First-principles data

Formula & Space group & Method & Total magnetic moment per formula unit [μB] \\
\hline
Zn2AlO2N & Cmc21 & r2SCAN & 0.00 \\
BaPd2Ge & Pnma, #62 & r2SCAN & 0.00 \\